Calculated properties

Calculations on NiPdTeO6 (P42nm) with r2SCAN+U yield a Curie Weiss temperature of -88 K.